Calculated properties

Crystal & Space group & Case & Theory & Remark & Result \\
\hline
orthorhombic barium metaantimonate (BaSb2O6) & Fddd & - & r²SCAN shifted to the HSE06 gap & - & direct absorption onset at α = 1 μm⁻¹ 4.74 eV; calculated absorption edge offset above E_g 0.54 eV; direct absorption onset at α = 10 μm⁻¹ 5.42 eV; direct absorption coefficient at 589 nm 0.00 per μm; ideal solar cell efficiency for a 0.5 μm thick absorber with direct absorption only 0.0 % \\
inverse spinel MgGa2O4 & Imma & Cl on O's site, site 8i at 0.24 0.25 0.0, in the growth that favours it most & r²SCAN with HSE06 band edges & further charges may be stable & defect formation energy ΔH_D,q (q = +1, E_F = E_V) -1.28 eV; defect formation energy ΔH_D,q (q = 0, E_F = E_V) 3.23 eV \\
Cu4AuGa2 & Immm & - & r²SCAN & - & atomic volume 13.7 Å3/atom \\
CoIrAsO6 & P-31c & at 600 K & r²SCAN+U & - & cutoff frequency for 50% of the phonon heat transport 69 cm^-1; cutoff frequency for 90% of the phonon heat transport 183 cm^-1 \\